DFT results

With DFT-r2SCAN, we obtain for HoPtAl [Pnma] an elastic constant (C44) of 70.6 GPa, an elastic constant (C55) of 21.2 GPa and an elastic constant (C66) of 39.6 GPa.
Calculations on La3AgZn8 [R3m, rhombohedral] with DFT-r2SCAN yield an elastic constant (C11) of 80.7 GPa, an elastic constant (C12) of 52.0 GPa, an elastic constant (C13) of 54.7 GPa, an elastic constant (C33) of 77.1 GPa, an elastic constant (C44) of 12.0 GPa and an elastic constant (C14) of -5.6 GPa.
Calculations on Pt2Au3 [R-3m, rhombohedral] with DFT-r2SCAN yield an elastic constant (C11) of 280 GPa, an elastic constant (C12) of 161 GPa, an elastic constant (C13) of 162 GPa, an elastic constant (C33) of 261 GPa, an elastic constant (C44) of 26.1 GPa and an elastic constant (C14) of -10.2 GPa.
With DFT-r2SCAN, we obtain for La8PtGa2 [C2/m, monoclinic] an elastic constant (C46) of 2.4 GPa.
Calculations on BaLaAgTeS2 [Cmcm, orthorhombic] with r2SCAN+rVV10 (remark: elastically unstable) yield an elastic constant (C44) of -17.3 GPa, an elastic constant (C55) of 22.3 GPa and an elastic constant (C66) of 31.1 GPa.
With DFT-r2SCAN, we obtain for La4Pt5Au2 [P2/m, monoclinic] an elastic constant (C11) of 119 GPa, an elastic constant (C12) of 68.5 GPa, an elastic constant (C13) of 77.3 GPa, an elastic constant (C22) of 137 GPa, an elastic constant (C23) of 84.0 GPa and an elastic constant (C33) of 151 GPa.
Calculations on PrEr3S6 [P2_1/m, monoclinic] with DFT-r2SCAN yield an elastic constant (C11) of 132 GPa, an elastic constant (C12) of 39.7 GPa, an elastic constant (C13) of 57.7 GPa, an elastic constant (C22) of 140 GPa, an elastic constant (C23) of 54.2 GPa and an elastic constant (C33) of 144 GPa.
Calculations on Ag2AlAsS4 [P1, triclinic] with DFT-r2SCAN yield an elastic constant (C45) of -0.8 GPa, an elastic constant (C46) of -4.0 GPa and an elastic constant (C56) of 3.0 GPa.
With r2SCAN+rVV10, we obtain for InAsS4 [I-4, tetragonal] an elastic constant (C16) of 0.4 GPa.
Calculations on orthorhombic Sb2Se3 [Pnma] with r2SCAN+rVV10 yield an elastic constant (C44) of 5.5 GPa, an elastic constant (C55) of 11.9 GPa and an elastic constant (C66) of 9.3 GPa.
With r2SCAN+rVV10, we obtain for KHg(CN)2I [Cmcm, orthorhombic] an elastic constant (C11) of 27.2 GPa, an elastic constant (C12) of 14.0 GPa, an elastic constant (C13) of 17.0 GPa, an elastic constant (C22) of 26.0 GPa, an elastic constant (C23) of 14.3 GPa and an elastic constant (C33) of 25.3 GPa.
Calculations on Cr2Se3 (dichromium triselenide) [C2/m, monoclinic] with DFT-r2SCAN yield an elastic constant (C44) of 43.8 GPa, an elastic constant (C55) of 39.5 GPa, an elastic constant (C66) of 41.1 GPa, an elastic constant (C15) of 11.2 GPa, an elastic constant (C25) of -4.6 GPa and an elastic constant (C35) of -5.8 GPa.
Calculations on Ba3Ga2As4 [C2/m, monoclinic] with r2SCAN+rVV10 yield an elastic constant (C46) of 1.8 GPa.
With r2SCAN+rVV10, we obtain for SnF4 (tin tetrafluoride) [I4/mmm, tetragonal] an elastic constant (C11) of 321 GPa, an elastic constant (C12) of 3.9 GPa, an elastic constant (C13) of 3.1 GPa, an elastic constant (C33) of 60.6 GPa, an elastic constant (C44) of 23.4 GPa and an elastic constant (C66) of 19.7 GPa.
Calculations on Ta2CrMn8Al [Cm, monoclinic] with DFT-r2SCAN yield an elastic constant (C46) of 0.6 GPa.
With DFT-r2SCAN, we obtain for CaY2Si2 [P4/mbm, tetragonal] an elastic constant (C11) of 129 GPa, an elastic constant (C12) of 50.7 GPa, an elastic constant (C13) of 36.9 GPa, an elastic constant (C33) of 121 GPa, an elastic constant (C44) of 59.5 GPa and an elastic constant (C66) of 58.7 GPa.
With r2SCAN+U, we obtain for CuMnO2 [C2/m] an elastic constant (C46) of -2.4 GPa.
With DFT-r2SCAN, we obtain for LiLa5Si4ON10 [P1] an elastic constant (C24) of 15.6 GPa, an elastic constant (C25) of 20.1 GPa, an elastic constant (C26) of -6.1 GPa, an elastic constant (C34) of -22.2 GPa, an elastic constant (C35) of 9.7 GPa and an elastic constant (C36) of -8.9 GPa.
Calculations on YbFeGe [C2/m, monoclinic] with DFT-r2SCAN yield an elastic constant (C11) of 120 GPa, an elastic constant (C12) of 28.8 GPa, an elastic constant (C13) of 16.7 GPa, an elastic constant (C22) of 62.3 GPa, an elastic constant (C23) of 48.2 GPa and an elastic constant (C33) of 122 GPa.
Calculations on BeGeN2 [Pna2_1, orthorhombic] with DFT-r2SCAN yield an elastic constant (C11) of 444 GPa, an elastic constant (C12) of 114 GPa, an elastic constant (C13) of 76.8 GPa, an elastic constant (C22) of 428 GPa, an elastic constant (C23) of 72.0 GPa and an elastic constant (C33) of 483 GPa.
Calculations on Y2ScAlO6 [P2_1/c, monoclinic] with DFT-r2SCAN yield an elastic constant (C46) of 9.1 GPa.
With DFT-r2SCAN, we obtain for AgGaSn [Cm] an elastic constant (C11) of 94.8 GPa, an elastic constant (C12) of 62.9 GPa, an elastic constant (C13) of 49.7 GPa, an elastic constant (C22) of 77.3 GPa, an elastic constant (C23) of 53.6 GPa and an elastic constant (C33) of 111 GPa.
With DFT-r2SCAN, we obtain for Sr2Au2Sn [Immm, orthorhombic] an elastic constant (C11) of 89.0 GPa, an elastic constant (C12) of 48.1 GPa, an elastic constant (C13) of 38.3 GPa, an elastic constant (C22) of 72.7 GPa, an elastic constant (C23) of 32.1 GPa and an elastic constant (C33) of 81.7 GPa.
With DFT-r2SCAN, we obtain for Sr2ZnGa4Ge3 [P-4m2, tetragonal] an elastic constant (C11) of 78.6 GPa, an elastic constant (C12) of 60.7 GPa, an elastic constant (C13) of 34.6 GPa, an elastic constant (C33) of 104 GPa, an elastic constant (C44) of 37.7 GPa and an elastic constant (C66) of 24.4 GPa.
With DFT-r2SCAN, we obtain for Y2RhIrGa [Imm2, orthorhombic] an elastic constant (C44) of 16.8 GPa, an elastic constant (C55) of 57.7 GPa and an elastic constant (C66) of 32.1 GPa.
Calculations on BaAg2Al2 [I4/mmm] with DFT-r2SCAN yield an elastic constant (C11) of 89.5 GPa, an elastic constant (C12) of 20.3 GPa, an elastic constant (C13) of 39.4 GPa, an elastic constant (C33) of 65.6 GPa, an elastic constant (C44) of 31.8 GPa and an elastic constant (C66) of 6.9 GPa.
With DFT-r2SCAN, we obtain for LaY2Ni [Pnma, orthorhombic] an elastic constant (C11) of 89.2 GPa, an elastic constant (C12) of 24.9 GPa, an elastic constant (C13) of 33.7 GPa, an elastic constant (C22) of 68.0 GPa, an elastic constant (C23) of 33.6 GPa and an elastic constant (C33) of 77.2 GPa.
Calculations on CoAlO3 [R-3, rhombohedral] with r2SCAN+U yield an elastic constant (C11) of 478 GPa, an elastic constant (C12) of 165 GPa, an elastic constant (C13) of 158 GPa, an elastic constant (C33) of 447 GPa, an elastic constant (C44) of 177 GPa and an elastic constant (C14) of -1.3 GPa.
Calculations on double perovskite La2NiRuO6 with r2SCAN+U yield an elastic constant (C46) of 1.5 GPa.
Calculations on Sr2PdPt3Si4 [P-4m2, tetragonal] with DFT-r2SCAN yield an elastic constant (C11) of 195 GPa, an elastic constant (C12) of 64.7 GPa, an elastic constant (C13) of 103 GPa, an elastic constant (C33) of 172 GPa, an elastic constant (C44) of 65.7 GPa and an elastic constant (C66) of 26.4 GPa.
With DFT-r2SCAN, we obtain for Mg2Ag [Fd-3m, cubic] an elastic constant (C11) of 108 GPa, an elastic constant (C12) of 33.7 GPa and an elastic constant (C44) of 28.6 GPa.
With DFT-r2SCAN, we obtain for Ta5Ru [P4/mmm, tetragonal] an elastic constant (C11) of 329 GPa, an elastic constant (C12) of 190 GPa, an elastic constant (C13) of 169 GPa, an elastic constant (C33) of 313 GPa, an elastic constant (C44) of 96.9 GPa and an elastic constant (C66) of 88.8 GPa.